[PBE+D3(BJ)] In6Ga2Te3Se5 (Pm, no. 6): conventional cell volume = 481.3 Å³, number of atoms in the cell = 16, volume per atom = 30.08 Å³